Calculated properties

Compound; Symmetry; System; Method; Result
La3AuO; Pnma, #62; -; r²SCAN+rVV10; volume 25.1 Å³/atom
Ti3Ag2In3; Immm, #71; -; DFT-r2SCAN; "elastic constant (C11) 151 GPa; elastic constant (C12) 62.3 GPa; elastic constant (C13) 93.0 GPa; elastic constant (C22) 137 GPa; elastic constant (C23) 84.4 GPa; elastic constant (C33) 131 GPa"
V12NiAl3; Pmmm, #47; -; DFT-r2SCAN; hydrostatic bulk modulus 166 GPa
MgTaRu2; P4/mmm, #123; -; DFT-r2SCAN; "states at Fermi level with spin-orbit coupling 0.50 per eV per atom; cohesive energy with spin-orbit coupling 5.76 eV/atom"
TaAgAl; P21/m, #11; -; DFT-r2SCAN; formation energy -0.14 eV/atom
CaCu2O2; I41/amd; (100) surface; DFT-r2SCAN; surface ionization energy 3.97 eV
MoB2; Pmmn, #59; -; MACE-MPA-0 (machine-learned potential); lowest optical phonon at the zone centre (negative if imaginary) 161.2 cm⁻¹
Sr8AsP5; I-4; -; r²SCAN+rVV10; "absorption of a small sphere in water (400 to 700 nm) 3.1 μm²/μm³; absorption of a small sphere in water (700 to 1350 nm) 14 μm²/μm³"
RuIr6Cu; P4/mmm, #123; -; DFT-r2SCAN; "permittivity at 633 nm (ε1) -31; permittivity at 633 nm (ε2) 39"
Fm-3m CaTe(100) on P21/c La2SiO5(010); -; -; r²SCAN+rVV10 with HSE06 band edges; "valence offset (film less substrate) 3.01 eV; conduction offset (film less substrate) -1.21 eV"
Zr2TiAuN; P4/mmm, #123; -; DFT-r2SCAN; sizes of spin moments (with spin-orbit coupling, Ti) 0.48 μB
V3O7; C2/c, #15; neutral O vacancy, Wyckoff site 8f, x = 0.1, y = 0.24, z = 0.59, O-rich chemical potential; r²SCAN+U; change of net moment 2 μB
Pd3CuS; P21, #4; -; DFT-r2SCAN; "permittivity at 633 nm (ε1) -6.3; permittivity at 633 nm (ε2) 22"
La4Mg3Ga; R-3m, #166; -; PET-OMAD-S (machine-learned potential); volume 28.6 Å³/atom
HgMn2Zn2STe4; P1, #1; -; B1WC; largest spin moment on one atom 4.436 μB
CaMgAsBr; R-3m, #166; -; r²SCAN+rVV10; "energy above hull 5 meV/atom; cohesive energy 3.71 eV/atom; density 3.42 g/cm³"